Computed values

Formula  Space group  System  Method  Remark  Result  expt.
ZnInF₃  No. 63  (010)-oriented surface, terminated by In over 2 F  r2SCAN+rVV10  -  outer atoms move out from slab middle (In) -0.14 Å  -
BaGaNbO₅  No. 15  mobile holes (h⁺)  r2SCAN + spin-orbit coupling  -  highest power factor over relaxation time (300 K) 12 ×10¹⁰ W/(m K² s); highest power factor over relaxation time (600 K) 18 ×10¹⁰ W/(m K² s); highest power factor over relaxation time (900 K) 22 ×10¹⁰ W/(m K² s)  -
La₂SnBi₄  No. 139  -  r2SCAN+rVV10  -  colour CIELAB (L*) 79; colour CIELAB (a*) 1; colour CIELAB (b*) -1; colour CIELAB (C*) 1  -
Ca3Cu2Ga9  Immm  -  r2SCAN  -  volume 18.1 Å³/atom  -
Y₆Mg₅Ge  No. 65  -  r2SCAN  -  plasma frequency 2.41 eV; rms Fermi velocity 2.61 ×10⁵ m/s; resistivity times mean free path 23.8 ×10⁻¹⁶ Ω m²; lowest plasma frequency 2.13 eV; highest plasma frequency 2.78 eV; resistivity times mean free path along best axis 18.2 ×10⁻¹⁶ Ω m²  -
CaIrTeO6  P-31c  -  r2SCAN  -  energy above hull 33 meV/atom; cohesive energy 4.76 eV/atom; density 6.42 g/cm³; formation energy with spin-orbit coupling -1.597 eV/atom  -
Mg₂Sn₃O₈  No. 12  -  r2SCAN + spin-orbit coupling  -  valence spin splitting 0.00 meV; valence spin splitting coefficient α 0.00 eV Å; conduction spin splitting 0.00 meV; conduction spin splitting coefficient α 0.00 eV Å  -
PbS  No. 62  -  r2SCAN shifted to the HSE06 gap + spin-orbit coupling  -  refractive index at 589 nm (along a) 3.99; refractive index at 589 nm (along b) 4.76; refractive index at 589 nm (along c) 4.48  PbS (Fm-3m): refractive index = 3.91 (average index), refractive index = 3.91 (average index, visible light)
CaRh₂O₄  No. 62  -  Boltzmann equation in r2SCAN  -  share of the lattice thermal conductivity that is tunnelling between modes at 300 K by the Boltzmann equation in r2SCAN 3.36 %; ratio of the best direction's lattice thermal conductivity to the worst's at 300 K by the Boltzmann equation in r2SCAN 3.44; lattice thermal conductivity in its worst direction at 300 K by the Boltzmann equation in r2SCAN 7.53 W/(m K); mean width of the phonons, as a share of their frequency, at 300 K by the Boltzmann equation in r2SCAN 1.27 %; mean lattice thermal conductivity at 300 K by the Boltzmann equation in r2SCAN 14.69 W/(m K)  -
B₂NP  No. 122  -  PET-MAD-S 1.6 (machine-learned potential)  -  lowest optical phonon at the zone centre (negative if imaginary) 408.7 cm⁻¹; mean lattice thermal conductivity at 300 K 173.6 W/(m K); lattice thermal conductivity across the c axis at 300 K 181.6 W/(m K); lattice thermal conductivity along the c axis at 300 K 157.6 W/(m K); mean lattice thermal conductivity at 300 K with a single isotope of each element 185.3 W/(m K)  -
Ag₃AsS₄  No. 31  electrons as charge carriers  r2SCAN + spin-orbit coupling  The undoped crystal's own electrons and holes change the coefficient by 10 μV/K or more up to 10¹⁸ per cm³ at 900 K, and the second set's often at heavier doping and lower temperature too. Those values hang on the gap, and on giving electrons and holes the same relaxation time. r2SCAN usually makes a gap too narrow. HSE06 gives these bands a gap of 1.56 eV  Seebeck coefficient at 900 K (doping 1e+18 per cm³) -403 μV/K; Seebeck coefficient at 900 K (doping 1e+19 per cm³) -249 μV/K; Seebeck coefficient at 900 K (doping 1e+20 per cm³) -110 μV/K  -
MgZnTi2O6  R3  -  r2SCANh, of the electrons alone, at long wavelengths  -  birefringence 0.228; refractive index 2.138  -
Ag₂GaSbSe₄  No. 82  -  HSE06  -  calculated band gap 1.36 eV  -
ScBi₄SbTe₉  No. 8  Pb substituting for Bi (site 3 of 4), 1-in-12 replacement  LDA  doubtful: it includes the strain energy of another functional's geometry  substitution energy -0.01 eV  -
CuGeO3  P21/c  (10-2) surface, ending in O over CuGeO  r2SCAN  -  tensile surface stress averaged over directions 1.1 N/m  -
BaPbSc4O8  Pm  -  PBEsol  -  mean electron effective mass 1.77 m_e  -